BEEF-vdW gives potassium hexafluoroaurate [R-3, #148] a lowest zone-centre optic mode frequency (negative when imaginary) of 68.20 cm^-1.
r²SCAN+U with independent particles and r²SCAN+U's gap, where absorption reaches 1 per μm predicts that NbO6Sr2V [I4/m, #87] (remark: by direct transitions alone, 1.79 eV above the indirect gap) has a photon energy at α = 1 × 10⁴ cm⁻¹ of 2.32 eV.
r2SCAN predicts that DyK3O7Si2 [P6_3/mcm, #193] has a K phonon band center of 128 cm^-1, a Dy phonon band center of 148 cm^-1, a Si phonon band center of 596 cm^-1 and an O phonon band center of 453 cm^-1.
r²SCAN with spin–orbit coupling predicts that CaF6SnV [P-31c, #163] has a mL(V) with spins along the c direction of -0.028 Bohr magnetons and an orbital moment μL of V with magnetisation parallel to [1 −1 0] of -0.028 Bohr magnetons.
r2SCAN predicts that GaNi9Zn2 [P4/mmm, #123] has a number of 4p electrons per gallium atom in filled states of 2.6 and a gallium 4p band centre (filled states only, Fermi level at zero) of -4.35 eV.
PBEsol gives Mo3Sb [Pm-3n, #223] a volume of 16.2 A^3/atom.
MACE-MPA-0 (machine-learned potential) gives Sc2Se6Sn3 [P-31m, #162] a C44 of 17.27 GPa, a Poisson's ratio from the Hill-averaged bulk and shear moduli of 0.309, a polycrystalline longitudinal elastic wave velocity vl of 3.645 km s⁻¹, a shear sound speed (polycrystalline) of 1.915 km s⁻¹ and a θD^el of 210.6 K.
r²SCAN+U gives CaO10P2W2 [Fddd, #70] an avg. spin splitting (VBM − 1 eV to VBM) of 0.600 eV, a splitting between spin-up and spin-down bands averaged over the bottom 1 eV of empty states of 0.26 eV and an E(best non-AM order) − E(best AM order) of 1.4 meV per magnetic atom.
r2SCAN gives B4Cr3W [Imm2, #44] a Drude plasma energy ħΩ_p of 2.19 eV, a √⟨v_F²⟩ of 2.26 ×10⁵ m/s, a ρ0λ product of 25.8 ×10⁻¹⁶ Ω m², an ωp,min of 2.11 eV, a largest principal plasma frequency of 2.27 eV and a ρ × λ (best axis) of 24.1 ×10⁻¹⁶ Ω m².
r²SCAN+U predicts that F4NaV [P2_1/c, #14] has a single-crystal elastic constant C11 of 61.3 GPa, a single-crystal elastic constant C12 of 34.1 GPa, a single-crystal elastic constant C13 of 27.4 GPa, a single-crystal elastic constant C22 of 97.3 GPa, a single-crystal elastic constant C23 of 27.7 GPa and a single-crystal elastic constant C33 of 119 GPa.
GW (G₀W₀@PBE) predicts that AgLi2LaP2 [P-3m1] (on the lattice of NaLi2LaP2) has a calculated VBM–CBM gap of 0.61 eV.
HSE06 gives CaSe4Sr3 [Cmmm, #65] a ΔHf of -2.24 eV/atom.
r2SCAN predicts that SbTaV2 [Ama2, #40] (remark: With all its spins parallel, the crystal lies 0.47 meV per spin above this order in r2SCAN, which is far less than in the model. So its spins don't follow the model, and none of these values can be relied on) has a critical temperature for antiferromagnetic order of 37 K, a T_MFA of 88 K, a Curie–Weiss temperature of -10 K, a width of the magnon spectrum of 180 meV, a maximum magnon velocity of 65 km s⁻¹ and a magnon velocity (minimum) of 20 km s⁻¹.
r2SCAN gives Cr3NPt [P-4m2, #115] an electric field gradient Vzz at N of 1.46 ×10²¹ V/m², an EFG asymmetry parameter η at the N site of 0.00, a N quadrupolar coupling constant CQ (absolute value) of 0.719 MHz and a highest ν_NQR(N) of 0.539 MHz.
r2SCAN gives Ge3LaSc2 [P-1, #2] a net spin moment of 0.00 Bohr magnetons per atom.
r2SCAN predicts that As2Mn3 [C2/m, #12] has a ρ of 6.12 g/cm^3, a decomposition energy (negative if stable) of 31 meV/atom, a cohesion energy of 3.48 eV/atom and a N(EF) of 0.30 per eV per atom.